DFT results

aluminum-doped 4H-SiC with a doping concentration of 10^17.2 cm⁻³, grown at 1300 °C, an anion share of 1 and a hydrogen pressure of 10^−1 bar
functional: VASP (PBEsol with hybrid band edges)
remark: hydrogen from H2 or its compound with the anion, whichever gives it the lower chemical potential; in holes, at the solubility limit
log10 of the doping limit per cm³: 16.44

Rb4I3Cl in Pm-3m
functional: PBE+D3
calculated band gap: 3.9 eV